compound  symmetry  functional  result
BaCaTi2O6  Amm2  DFT-HSE06  unit cell volume 255.6 Å³; number of formula units Z 2; volume per atom 12.78 Å³
Si4 Y1 Zr3  Pmmn  DFT-r2SCAN  unit cell volume 297.1 Å³; number of atoms in the cell 16
GdIrGe  Pnma  DFT-r2SCAN  unit cell volume 228.5 Å³; number of atoms in the cell 12
manganosite (MnO)  -  DFT-HSE06  unit cell volume 86.80 Å³; number of formula units Z 4
Cl4 Cs2 O2 Ru1  I4/mmm  DFT-PBEsol  unit cell volume (18 atoms) 510.1 Å³
Co2 Cu1 Ir1 Zr8  C222  DFT-r2SCAN  unit cell volume (24 atoms) 459.6 Å³
SnGeSi2O8  C2  MACE-MPA-0 (machine-learned potential)  unit cell volume 402.2 Å³; number of atoms in the cell 24
Au2 Ga2 Sc1 Y1  P-3m1  DFT-PBEsol  unit cell volume 114.3 Å³; number of formula units Z 1